First-principles data

Calculations on Ag₂Zn₃Ga₃ (C2/m) with r²SCAN yield a theoretical band gap E_g of 0.00 eV.
Calculations on Ag₂Sn (C2/m) with r²SCAN yield an Ag 4d partial density of states at the Fermi level per eV per Ag atom of 0.051, a Sn 5s partial density of states at the Fermi level per eV per Sn atom of 0.076 and a Sn 5p partial density of states at the Fermi level per eV per Sn atom of 0.49.
With GGA-PBEsol, we obtain for Pd₂In₃ (P-3m1) (uniaxially strained by -2.4% along [0001]) a lowest ω_opt(Γ) (< 0 if imaginary) of 89.87 cm⁻¹.
With r²SCAN, we obtain for NbNiCu (P-6m2) a Nb-site V_zz of 6.29 ×10²¹ V/m², a η of the EFG at Nb of 0.00, a magnitude of the Nb quadrupole coupling constant of 48.7 MHz, a highest-frequency Nb NQR line of 8.11 MHz, a Ni-site V_zz of 1.15 ×10²¹ V/m² and a η of the EFG at Ni of 0.00.
Calculations on LiGa₄VO₈ (C2/m) with r2SCAN+U yield a separation of the two highest valence bands in the VBM spin channel of 0.10 eV.
Calculations on Ca₄MgSe₅ (R-3m) (at a temperature of 600 K) with r2SCAN+rVV10 yield an intragrain lattice thermal conductivity along a for a grain size of 100 nm of 2.7 W/mK, a phonon thermal conductivity in the b direction inside one 100 nm grain of 2.7 W/mK and a lattice thermal conductivity along the c axis within a single 100 nm grain of 2.8 W/mK.
Calculations on a Li₂PdO₂ (001)/CdAs₂ (110) junction with r2SCAN+rVV10 yield a work of separation of 0.803 J m⁻², a shortest nearest-neighbor distance across the interface of 2.26 Å and an interfacial dipole of -0.671 eV.
With r2SCAN+rVV10, we obtain for a TiAl₃ (112)/trigonal La₂O₃ (01-11) junction (remark: this method failed a lab check: work of separation) a work of separation of 1.30 J m⁻².
With r2SCAN+rVV10, we obtain for PuO₂(OH)₂ (C2/m) a convex hull distance ΔE_hull of 21 meV atom⁻¹, an E_coh of 4.82 eV per atom, a crystallographic density D_x of 6.66 g/cm3 and a spin-orbit-corrected formation energy per atom of -2.039 eV per atom.
With r2SCAN+U and HSE06, we obtain for Ni₃Fe₄(PO₄)₆ (P-1) a static dielectric constant ε_0 of 9.7.
Calculations on Cd₆Te₅Se (Cm) with TPSSh yield a theoretical E_g^dir of 1.260 eV.
Calculations on Ba₂HBr₂F (P-4m2) with r2SCAN+rVV10 yield a r.m.s. amplitude of thermal vibration of Ba along the c-axis at T = 298 K of 0.111 Å, an rms vibrational amplitude of barium in a direction perpendicular to c at 298 K of 0.096 Å, a r.m.s. amplitude of thermal vibration of H along the c-axis at T = 298 K of 0.167 Å, an rms vibrational amplitude of hydrogen in a direction perpendicular to c at 298 K of 0.163 Å, a r.m.s. amplitude of thermal vibration of Br along the c-axis at T = 298 K of 0.123 Å and an rms vibrational amplitude of bromine in a direction perpendicular to c at 298 K of 0.118 Å.
With r²SCAN, we obtain for Fe on amorphous HfO2 (remark: a learned potential made the glass; this method failed a lab check: effective work function on HfO₂) a metal gate effective work function of 4.154 eV.
Calculations on Ba₂CuMgFe₂F₁₄ (C2/c) with r2SCAN+U yield a Fe-site V_zz of -2.81 ×10²¹ V/m² and a η of the EFG at Fe of 0.42.
Calculations on C on the N site in LiBeN (P2₁/c) (under the most favorable growth conditions for the defect) with r2SCAN with HSE06 band edges yield a formation energy E_f of the defect with charge 0 for a Fermi level at the top of the valence band of 1.88 eV and a formation energy E_f of the defect with charge -1 for a Fermi level at the top of the valence band of 3.95 eV.
With r²SCAN, we obtain for Co₂AuZn₃ (Cmmm) a plasma frequency of 5.81 eV, a Fermi velocity v_F (rms) of 8.69 ×10⁵ m/s, a ρ_0λ product of 14.4 ×10⁻¹⁶ Ω m², a lowest Drude plasma frequency of 5.54 eV, a highest plasma frequency ω_p in any direction of 6.14 eV and a resistivity scaling figure of merit ρλ for the best axis of 14.0 ×10⁻¹⁶ Ω m².
Calculations on RbPt(SO₄)₂ (P-1) (at a temperature of 300 K) with r²SCAN yield a median speed of heat-carrying phonons along the highest-κ direction of 1.5 km s⁻¹ and a median relaxation time of heat-carrying phonons along the highest-κ direction of 3.3 ps.
Calculations on Y3Mg7Ru (P63/mmc) with r²SCAN yield a relative increase in electrical resistivity with temperature at 300 K of 0.36 % per K, a volume resistivity at 77 K of 5.8 uOhm cm, a resistivity of a 8 nm nanowire along the most favorable of the three axes at 300 K of 53 uOhm cm, an electronic mean free path λ at T = 300 K weighted by contribution to the current of 7.4 nm, a τ_Drude (300 K) of 15 fs and an electronic thermal conductivity LσT at 300 K (Wiedemann–Franz) of 20 W/mK.
Calculations on Pd₁₂Cu₃Sn (P4/mmm) with r²SCAN yield an interband contribution to ε_2 at 0.5 eV of 112, an interband contribution to ε_2 at 0.75 eV of 62, an interband contribution to ε_2 at 1 eV of 41, an interband contribution to ε_2 at 1.25 eV of 30, an interband contribution to ε_2 at 1.5 eV of 25 and an interband contribution to ε_2 at 2 eV of 17.
Calculations on La₂PtTe (P6₃/mmc) with r2SCAN+rVV10 yield an ε′(633 nm) of 2.8 and an Im(ε) at 633 nm of 8.0.
With r²SCAN, we obtain for Sc₃NiPd₂Sn₃ (P-62m) a ratio of absorption cross-section to particle volume for a small sphere suspended in water at wavelengths of 400 to 700 nm of 12 μm²/μm³ and a ratio of absorption cross-section to particle volume for a small sphere suspended in water at wavelengths of 700 to 1350 nm of 3.9 μm²/μm³.
Calculations on Sc₃Co₄Ag (Im-3m) with r²SCAN yield a cell volume per atom of 15.1 A^3/atom.
Calculations on SrCuMg(PO₄)₂ (P-1) with r2SCAN+U yield a convex hull distance ΔE_hull of 4 meV atom⁻¹ and a crystallographic density D_x of 4.03 g/cm3.
Calculations on NaAcNbN3 (C2/c) with r²SCAN yield a hole effective mass at 10° from [10−1] of 0.54 m0, a hole effective mass at 9° from [101] of 1.4 m0 and a m_h* along b of 4.7 m0.
With r2SCAN+rVV10, we obtain for I4/mmm ZrAl3(001) on I4mm BaSrTi2O6(110) [perovskite (100)] (remark: this method failed a lab check: work of separation) a work of separation of 2.59 J m⁻².
With r²SCAN, we obtain for ordered Sn₀.₂₅Si₀.₇₅O₂(233) (Immm) an E_surf of 1.05 J m⁻².
With r²SCAN, we obtain for Sc₂HfB₄O(0001) (R-3m) an E_surf of 2.14 J m⁻².
Calculations on Pd3Pt6Ag (P-3m1) with r²SCAN yield a total spin magnetization with SOC of 0.00 μB per formula unit.
With r2SCAN+rVV10, we obtain for glassy In₂O₃-ZnO (molar ratio 77:23) (remark: a learned potential made the glass) an ion-clamped dielectric constant of 4.57 and a zero-frequency dielectric constant of 15.9.
With B3LYP, we obtain for Fe2As (P4/nmm) an E_f of 0.00 eV per atom.
Calculations on an YVO₄ (110)/4H SiC (10-10) junction with r2SCAN+rVV10 yield a work of separation of 1.90 J m⁻², a shortest nearest-neighbor distance across the interface of 1.59 Å and an interfacial dipole of -0.24 eV.
With HSE, we obtain for MnV₂Cl₆ (C2/m) a theoretical band gap E_g of 3.68 eV.